Cu3InO6 in P-3m1
functional: r2SCAN
mass density: 6.07 g/cm^3
energy relative to the most stable decomposition products: 100 meV per atom
atomisation energy per atom: 3.94 eV/atom
D(EF): 0.04 per eV per atom

Cu2MgSiSeS3 in Cm
functional: r2SCAN
mass density: 3.80 g/cm^3
energy relative to the most stable decomposition products: 15 meV per atom
atomisation energy per atom: 3.99 eV/atom